DFT results

Calculations on NaPdPb (space group Fmmm) with r²SCAN yield a L* value of 80, a redness (a*) of 2, a CIE 1976 b* coordinate of 5 and a C* (CIELAB color) of 5.

With r²SCAN, we obtain for Ru2GaP (space group P4/mmm) an elastic stiffness C11 of 480 GPa, an elastic stiffness C12 of 117 GPa, an elastic stiffness C13 of 156 GPa, an elastic stiffness C33 of 384 GPa, an elastic stiffness C44 of 67.5 GPa and an elastic stiffness C66 of 53.8 GPa.

Calculations on V_O in huntite-type holmium aluminum borate (18f site at (0.03, 0.22, 0.19), most favorable growth conditions for the defect) with r2SCAN with HSE06 band edges (remark: further charges may be stable) yield an E_form at the VBM (q = +2) of -5.57 eV, an E_form at the VBM (q = +1) of -0.67 eV and an E_form at the VBM (q = 0) of 2.57 eV.

Calculations on Hf4AuGeN2 (space group P-6m2) with r²SCAN yield a plasma frequency ωp of 3.79 eV, a root-mean-square Fermi velocity of 5.09 ×10⁵ m/s, a ρ·λ of 19.3 ×10⁻¹⁶ Ω m², a minimum plasma frequency of 2.15 eV, a max. plasma freq. of 4.38 eV and a ρ0λ along the best axis of 15.0 ×10⁻¹⁶ Ω m².

With r²SCAN, we obtain for TiMn₂Co (space group F-43m) a Mn–Mn nearest-neighbor distance of 2.59 Å, a shortest Ti–Co bond length of 2.59 Å and a shortest Ti–Mn bond length of 2.59 Å.

Calculations on the interface of GaAsP (P content 50%) with AlP grown on GaAs(001) with HSE06 + spin-orbit coupling yield a conduction band offset (AlP relative to GaAs₀.₅P₀.₅) of -0.611 eV, a valence band offset (GaAs₀.₅P₀.₅ relative to AlP) of 0.763 eV, a calculated band gap of GaAs₀.₅P₀.₅ of 1.73 eV and a calculated band gap of AlP of 1.89 eV.

With r²SCAN, we obtain for LaNiN (space group P4₂/mmc) a N(EF) of 0.33 per eV per atom.

Calculations on C6H10ClN3 (space group C2/c) with HSE06 yield a calculated band-gap energy of 4.1 eV.

With mBJ, we obtain for magnesium tetraboride (space group Pnma) (+3.6% biaxial (001) strain at constant perpendicular cell length) an electron band mass of 0.46 mₑ.

With r2SCAN+rVV10, we obtain for tetragonal MoO₂(101)/hexagonal WC(11-20) a separation work of 3.87 J/m2 and a shortest interatomic distance across the interface of 1.94 Å.

With r2SCAN+U, we obtain for MgFeTi4O10 (space group Amm2) (at 300 K) a phonon frequency below which 50% of the heat is carried of 72 cm^-1 and a phonon frequency below which 90% of the heat is carried of 233 cm^-1.

Calculations on MgYAlPb₂ (space group P3m1) with HSE06 yield a lowest zone-centre optic mode frequency (negative when imaginary) of 57.57 cm^-1.

With r2SCAN+rVV10, we obtain for Cd₃BeTe₄ (space group P-43m) a mean Bader basin volume V_Bader of Cd of 24.3 Å^3, a mean Bader basin volume V_Bader of Be of 3.3 Å^3 and a mean Bader basin volume V_Bader of Te of 43.3 Å^3.

Calculations on Rb₂PbMgBr₆ (space group P2₁/c) with r2SCAN+rVV10 yield a mean Bader basin volume V_Bader of Rb of 28.8 Å^3, a mean Bader basin volume V_Bader of Pb of 24.6 Å^3, a mean Bader basin volume V_Bader of Mg of 6.0 Å^3 and a mean Bader basin volume V_Bader of Br of 40.5 Å^3.

Calculations on CsRb₄H₅ (space group Immm) with r2SCAN+rVV10 yield a m*_DOS (electrons) of 1.1 mₑ, an effective density of states for electrons at T = 300 K of 2.9e+19 per cm³, an energy separation to the next conduction band of 0.37 eV, an effective mass of a hole (m*h) of 1.1 mₑ, a mdh* of 2.7 mₑ and a VB effective density of states at 300 K of 1.1e+20 per cm³.

Calculations on Cr_Y in Y₄Si₂O₇S₃ (space group I4₁/amd) with HSE06 yield a transition level ε(1+/0) measured from the VBM of 0.67 eV, a transition level ε(1+/0) measured down from the CBM of 2.87 eV, a transition level ε(0/1-) measured from the VBM of 1.56 eV and a transition level ε(0/1-) measured down from the CBM of 1.97 eV.

With HSE06, we obtain for V_F in alpha-PbO2-type magnesium fluoride a transition level ε(1+/0) measured from the VBM of 7.25 eV, a transition level ε(1+/0) measured down from the CBM of 2.41 eV, a transition level ε(0/1-) measured from the VBM of 8.39 eV and a transition level ε(0/1-) measured down from the CBM of 1.27 eV.

With r²SCAN, we obtain for YSc3S6 (space group P21/m) a m*_DOS (electrons) of 1.1 mₑ, an effective density of states for electrons at T = 300 K of 2.8e+19 per cm³, an energy separation to the next conduction band of 0.45 eV, an effective mass of a hole (m*h) of 0.68 mₑ, a mdh* of 0.92 mₑ and a VB effective density of states at 300 K of 2.2e+19 per cm³.

Calculations on Li5GaS4 (space group P21/m) with r²SCAN yield a static dielectric constant of 12.

With r2SCAN+U shifted to the HSE06 gap, we obtain for NiFe₅O₈ (space group C2/m) a calculated absorption onset relative to the band gap of 0.56 eV, a photon energy at which the direct absorption coefficient reaches 10 μm⁻¹ of 1.51 eV, a coefficient of direct absorption for 589 nm light of 0.70 per μm and an ideal solar cell efficiency for a 0.5 μm thick absorber with direct absorption only of 14.4 %.

Calculations on BaCa₃Sr₄Cd₈ (space group R3m) with PET-OMat-S (machine-learned potential) yield a bulk modulus of 19 GPa.

With r2SCAN+rVV10, we obtain for CoFeS₂ (space group Aem2) (at T = 300 K) a 50% thermal conductivity accumulation frequency at 100 nm grain size of 65 cm^-1 and a 90% thermal conductivity accumulation frequency at 100 nm grain size of 128 cm^-1.

Calculations on α-cesium bifluoride (space group I4/mcm) with r²SCAN yield an electric field gradient Vzz at Cs of -3.34 ×10²¹ V/m², a Cs quadrupolar asymmetry parameter ηQ of 0.00, an absolute value of the nuclear quadrupole coupling constant of cesium of 0.277 MHz, a highest Cs NQR frequency of 0.059 MHz, an electric field gradient Vzz at H of 0.77 ×10²¹ V/m² and a H quadrupolar asymmetry parameter ηQ of 0.04.

Calculations on Co_Ga in orthorhombic silver gallium sulfide (in the growth environment that most promotes this defect) with r2SCAN with HSE06 band edges yield an E_form at the VBM (q = +2) of 0.79 eV, an E_form at the VBM (q = +1) of 0.47 eV, an E_form at the VBM (q = 0) of 0.71 eV, an E_form at the VBM (q = -1) of 1.67 eV and an E_form at the VBM (q = -2) of 4.75 eV.